Computed values

compound & symmetry & functional & ΔHf [eV/atom] & experimental value \\
\hline
Mn2Mo & P63/mmc & DFT (r2SCAN) & 0.10 & - \\
rutile IrO2 & - & HSE06, corrected for spin-orbit coupling & -0.82 & formation enthalpy -240.16 kJ/mol, or -0.8297 eV/atom (298 K) \\
Ta3TiMg4N8 & R-3m & DFT (r2SCAN) & -1.36 & - \\
Ta2WNb3 & Amm2 & DFT (PBEsol) & -0.02 & - \\